v2-sregTM gives MnAu2Ag6 in P-1 (-2% [100] uniaxial strain) a magnetization M of 0.5 μB/atom.